First-principles data

Compound & Symmetry & Method & Result \\
\hline
BaHf₂O₅ & C2/m, no. 12 & r²SCAN & electron occupation of the 5p subshell per barium atom 5.9; occupied Ba 5p band center relative to the valence band maximum -10.61 eV; electron occupation of the 5d subshell per hafnium atom 1.8; occupied Hf 5d band center relative to the valence band maximum -3.24 eV; electron occupation of the 2p subshell per oxygen atom 5.0; occupied O 2p band center relative to the valence band maximum -2.25 eV \\
ScZrSnC & P63mc & r²SCAN & electron occupation of the 3d subshell per scandium atom 1.8; occupied Sc 3d band centre relative to E_F -2.19 eV; electron occupation of the 4d subshell per zirconium atom 2.9; electron occupation of the 5s subshell per tin atom 1.5; occupied Sn 5s band centre relative to E_F -7.30 eV; electron occupation of the 5p subshell per tin atom 2.8 \\
C12H11IN2S & Cc & r2SCAN+rVV10 & electron occupation of the 2p subshell per carbon atom 2.8; occupied C 2p band center relative to the valence band maximum -5.45 eV; electron occupation of the 1s subshell per hydrogen atom 0.7; occupied H 1s band center relative to the valence band maximum -6.44 eV; electron occupation of the 2p subshell per nitrogen atom 3.0; occupied N 2p band center relative to the valence band maximum -7.09 eV \\
Cu₆InAl & Pmm2, no. 25 & r²SCAN & electron occupation of the 3p subshell per aluminum atom 2.8; occupied Al 3p band centre relative to E_F -3.82 eV \\
MnRu₄Ga₃ & I4/mmm, no. 139 & r²SCAN & electron occupation of the 4p subshell per gallium atom 2.1; occupied Ga 4p band centre relative to E_F -3.83 eV \\
U₂Re₃Si₅ & P4/mnc, no. 128 & r²SCAN & electron occupation of the 3p subshell per silicon atom 2.6; occupied Si 3p band centre relative to E_F -4.13 eV \\
UB₁₂ & Fm-3m, no. 225 & r²SCAN & electron occupation of the 6d subshell per uranium atom 2.6; occupied U 6d band centre relative to E_F -5.09 eV; electron occupation of the 5f subshell per uranium atom 2.8; occupied U 5f band centre relative to E_F -1.11 eV; electron occupation of the 2p subshell per boron atom 2.3; occupied B 2p band centre relative to E_F -4.92 eV \\
MnAg₅Au₆ & Immm, no. 71 & r²SCAN & electron occupation of the 3d subshell per manganese atom 5.4; occupied Mn 3d band centre relative to E_F -3.68 eV; electron occupation of the 4d subshell per silver atom 9.9; occupied Ag 4d band centre relative to E_F -4.71 eV; electron occupation of the 5d subshell per gold atom 9.8; occupied Au 5d band centre relative to E_F -4.50 eV \\
Ba₂NiRuGa₆ & R-3m, no. 166 & r²SCAN & electron occupation of the 5p subshell per barium atom 5.9; occupied Ba 5p band centre relative to E_F -13.80 eV; electron occupation of the 3d subshell per nickel atom 8.9; occupied Ni 3d band centre relative to E_F -2.40 eV; electron occupation of the 4d subshell per ruthenium atom 7.5; occupied Ru 4d band centre relative to E_F -2.53 eV \\
RaAm(PO4)2 & C2/c & r²SCAN & electron occupation of the 2p subshell per oxygen atom 5.0; occupied O 2p band center relative to the valence band maximum -2.81 eV \\
Cs2Cu2AuI6 & C2/m & r2SCAN+rVV10 & electron occupation of the 5p subshell per cesium atom 6.0; occupied Cs 5p band center relative to the valence band maximum -8.46 eV; electron occupation of the 3d subshell per copper atom 9.8; occupied Cu 3d band center relative to the valence band maximum -1.66 eV; electron occupation of the 5d subshell per gold atom 9.6; occupied Au 5d band center relative to the valence band maximum -4.21 eV \\
LaNi₂GeP & I4mm, no. 107 & r²SCAN & electron occupation of the 5d subshell per lanthanum atom 2.3; occupied La 5d band centre relative to E_F -3.05 eV; electron occupation of the 4f subshell per lanthanum atom 0.2; occupied La 4f band centre relative to E_F -2.23 eV; electron occupation of the 3d subshell per nickel atom 8.9; occupied Ni 3d band centre relative to E_F -2.08 eV \\
NiPt(NH₃)₄(C₂O₄)₂·4H₂O & I222, no. 23 & r2SCAN+U+rVV10 & electron occupation of the 5d subshell per platinum atom 8.6; occupied Pt 5d band center relative to the valence band maximum -0.89 eV; electron occupation of the 2p subshell per carbon atom 1.9; occupied C 2p band center relative to the valence band maximum -6.80 eV; electron occupation of the 2p subshell per oxygen atom 4.8; occupied O 2p band center relative to the valence band maximum -4.06 eV \\
Ba₂InGaO₅ & Imma, no. 74 & r²SCAN & electron occupation of the 4s subshell per gallium atom 0.5; occupied Ga 4s band center relative to the valence band maximum -6.10 eV; electron occupation of the 4p subshell per gallium atom 0.9; occupied Ga 4p band center relative to the valence band maximum -3.65 eV; electron occupation of the 2p subshell per oxygen atom 5.1; occupied O 2p band center relative to the valence band maximum -2.01 eV \\
CaLa₂YIr & P4/mmm, no. 123 & r²SCAN & electron occupation of the 5d subshell per iridium atom 8.0; occupied Ir 5d band centre relative to E_F -3.23 eV \\
SrTcO3 & Pnma & r²SCAN & electron occupation of the 4d subshell per technetium atom 4.8; occupied Tc 4d band center relative to the valence band maximum -3.84 eV; electron occupation of the 2p subshell per oxygen atom 5.1; occupied O 2p band center relative to the valence band maximum -4.18 eV \\
UC₁₀O₂N₂H₁₀Cl₄ & P-1, no. 2 & r2SCAN+rVV10 & electron occupation of the 5f subshell per uranium atom 2.7; occupied U 5f band center relative to the valence band maximum -1.51 eV; electron occupation of the 2p subshell per carbon atom 2.7; occupied C 2p band center relative to the valence band maximum -4.88 eV; electron occupation of the 2p subshell per oxygen atom 4.3; occupied O 2p band center relative to the valence band maximum -2.40 eV \\
Ti5Si2Sb & I4/mcm & r²SCAN & electron occupation of the 5p subshell per antimony atom 3.8; occupied Sb 5p band centre relative to E_F -3.62 eV \\
Ce₂CoGe & P2₁/m, no. 11 & r²SCAN & electron occupation of the 5d subshell per cerium atom 2.4; occupied Ce 5d band centre relative to E_F -2.08 eV; electron occupation of the 4f subshell per cerium atom 1.1; occupied Ce 4f band centre relative to E_F -1.03 eV; electron occupation of the 3d subshell per cobalt atom 7.8; occupied Co 3d band centre relative to E_F -2.45 eV \\
Na₂MnScS₄ & P2/m, no. 10 & r²SCAN & electron occupation of the 3d subshell per manganese atom 5.2; occupied Mn 3d band centre relative to E_F -3.46 eV; electron occupation of the 3d subshell per scandium atom 1.6; electron occupation of the 3p subshell per sulfur atom 5.0; occupied S 3p band centre relative to E_F -2.85 eV \\
Ba₃Au₃As₂ & Cmcm, no. 63 & r2SCAN+rVV10 & electron occupation of the 5p subshell per barium atom 6.0; occupied Ba 5p band centre relative to E_F -13.72 eV; electron occupation of the 5d subshell per gold atom 9.8; occupied Au 5d band centre relative to E_F -4.40 eV; electron occupation of the 4s subshell per arsenic atom 1.8; occupied As 4s band centre relative to E_F -10.52 eV \\
Ag₃GaSe₃ & P2₁/c, no. 14 & r²SCAN & electron occupation of the 4d subshell per silver atom 9.9; occupied Ag 4d band center relative to the valence band maximum -3.53 eV; electron occupation of the 4s subshell per gallium atom 1.0; occupied Ga 4s band center relative to the valence band maximum -7.33 eV; electron occupation of the 4p subshell per gallium atom 1.8; electron occupation of the 4p subshell per selenium atom 4.7 \\
Mn2C & P-31m & r²SCAN & electron occupation of the 3d subshell per manganese atom 5.6; occupied Mn 3d band centre relative to E_F -2.47 eV; electron occupation of the 2p subshell per carbon atom 3.5; occupied C 2p band centre relative to E_F -5.00 eV \\
TlHg2AlCl4 & P1 & r2SCAN+rVV10 & electron occupation of the 3p subshell per chlorine atom 5.5; occupied Cl 3p band center relative to the valence band maximum -4.00 eV \\
Ti4NiBi2 & I4/mcm & r²SCAN & electron occupation of the 3d subshell per titanium atom 2.9; occupied Ti 3d band centre relative to E_F -1.59 eV; electron occupation of the 3d subshell per nickel atom 8.7; occupied Ni 3d band centre relative to E_F -2.86 eV; electron occupation of the 6s subshell per bismuth atom 1.7; occupied Bi 6s band centre relative to E_F -11.39 eV \\
La₂Rh₃Ge & R-3m, no. 166 & r²SCAN & electron occupation of the 5d subshell per lanthanum atom 2.2; occupied La 5d band centre relative to E_F -2.90 eV; electron occupation of the 4f subshell per lanthanum atom 0.3; occupied La 4f band centre relative to E_F -2.09 eV; electron occupation of the 4d subshell per rhodium atom 8.3; occupied Rh 4d band centre relative to E_F -2.59 eV \\
LaPt₂B₂C & I4/mmm, no. 139 & r²SCAN & electron occupation of the 2p subshell per boron atom 2.4; occupied B 2p band centre relative to E_F -5.53 eV; electron occupation of the 2p subshell per carbon atom 3.3; occupied C 2p band centre relative to E_F -4.54 eV \\
Ba₆O₅F & C2/m, no. 12 & r²SCAN & electron occupation of the 5p subshell per barium atom 5.8; occupied Ba 5p band centre relative to E_F -14.12 eV; electron occupation of the 2p subshell per oxygen atom 5.3; occupied O 2p band centre relative to E_F -3.96 eV; electron occupation of the 2p subshell per fluorine atom 5.7; occupied F 2p band centre relative to E_F -7.69 eV \\
half-Heusler ZrIrSb & - & r²SCAN & electron occupation of the 4d subshell per zirconium atom 3.0; occupied Zr 4d band center relative to the valence band maximum -2.16 eV; electron occupation of the 5d subshell per iridium atom 8.1; occupied Ir 5d band center relative to the valence band maximum -2.73 eV; electron occupation of the 5s subshell per antimony atom 1.5; occupied Sb 5s band center relative to the valence band maximum -10.01 eV \\
Sc5Ge3 & I4/mcm & r²SCAN & electron occupation of the 3d subshell per scandium atom 1.8; occupied Sc 3d band centre relative to E_F -1.70 eV; electron occupation of the 4s subshell per germanium atom 1.4; occupied Ge 4s band centre relative to E_F -8.75 eV; electron occupation of the 4p subshell per germanium atom 3.4; occupied Ge 4p band centre relative to E_F -2.62 eV \\
CsRb₂K(TeO₃)₂ & P321, no. 150 & r²SCAN & electron occupation of the 5p subshell per cesium atom 5.9; occupied Cs 5p band center relative to the valence band maximum -6.65 eV; electron occupation of the 4p subshell per rubidium atom 6.0; occupied Rb 4p band center relative to the valence band maximum -9.21 eV; electron occupation of the 3p subshell per potassium atom 6.0; occupied K 3p band center relative to the valence band maximum -11.36 eV \\
Sc₃PtAl₃Si₂ & P-62m, no. 189 & r²SCAN & electron occupation of the 3d subshell per scandium atom 1.9; occupied Sc 3d band centre relative to E_F -2.47 eV; electron occupation of the 5d subshell per platinum atom 9.0; occupied Pt 5d band centre relative to E_F -4.81 eV; electron occupation of the 3p subshell per aluminum atom 2.3; occupied Al 3p band centre relative to E_F -4.29 eV \\